DFT results

* TlAlPAs in #156: DFT (LDA) unit cell volume 96.52 Å³, number of atoms in the cell 4, volume per atom 24.13 Å³
* NbWCr2N2 in P4mm: MACE-MPA-0 (machine-learned potential) unit cell volume (6 atoms) 66.29 Å³, volume per atom 11.05 Å³
* BaAgP in P-6m2: DFT-PBEsol unit cell volume (Z = 1) 75.18 Å³
* InAl2C in C2/m: DFT (r2SCAN) unit-cell volume 128.0 Å³, number of formula units Z 2
* ferric oxide in #61: DFT (r2SCAN) volume of the conventional unit cell (40 atoms) 394.0 Å³
* 2H-LiTaS2: DFT (r2SCAN) unit cell volume 125.7 Å³, number of formula units Z 2
* DyMnO3 in P63cm: PBE+U unit-cell volume (30 atoms) 387.0 Å³
* ZrTiGe2O8 in #82: OFR2 unit cell volume 238.5 Å³, number of formula units Z 2, volume per atom 9.937 Å³